Simulation summary

VAg<sub>3</sub>S<sub>4</sub> (No. 215) by r²SCAN+rVV10 => bulk modulus B<sub>0</sub> 27 GPa
α-triphosphorus pentanitride(20-1) (No. 15), half a plane of P termination above P and N, from the bulk band edges by DFT-HSE06 => valence band maximum below the vacuum level 7.08 eV
MoZr<sub>2</sub>O<sub>6</sub> (No. 2) by GW (G0W0 from r²SCAN) => calculated bandgap energy 1.17 eV
cubic HfN (100) deposited on cubic PrPt<sub>2</sub> (100) by r²SCAN+rVV10 => ideal work of separation 2.79 J m-2, closest atomic contact across the interface 2.53 Å, V<sub>CPD</sub> -1.64 eV
a-Si<sub>23</sub>As<sub>17</sub>Te<sub>60</sub> by r²SCAN+rVV10 (remark: a learned potential made the glass) => material density 4.668 g/cm3, modulus of elasticity in tension 18.333 GPa, mean number of nearest neighbours 2.663, average bond length 2.564 Å, formation energy 0.045 eV atom⁻¹
monoclinic Al1 F1 O4 S1 (C2/c, monoclinic) by DFT-r2SCAN => modulus of rigidity 52.3 GPa, modulus of elasticity in tension 132 GPa, Poisson's ratio ν 0.26, D<sub>calc</sub> 3.08 g/cm3, incompressibility K 90.2 GPa, universal anisotropy 1.3
CuPt<sub>6</sub>Mn (No. 225) by DFT-r2SCAN => ratio of absorption cross-section to particle volume for a small sphere suspended in water at wavelengths of 400 to 700 nm 13 μm²/μm³, ratio of absorption cross-section to particle volume for a small sphere suspended in water at wavelengths of 700 to 1350 nm 2.8 μm²/μm³
lanthanum lutetium oxide (No. 167), holes in the valence band by r²SCAN + spin-orbit coupling => thermopower S with 1e+18 carriers/cm³ at 300 K 569 μV/K, thermopower S with 1e+19 carriers/cm³ at 300 K 374 μV/K, thermopower S with 1e+20 carriers/cm³ at 300 K 208 μV/K, thermopower S with 1e+21 carriers/cm³ at 300 K 122 μV/K